{"formula": "ordered Hf0.5Zr0.5Si", "sg": "Amm2, orthorhombic", "xc": "r2SCAN", "cell volume V (8 atoms) [Å³]": 137.8}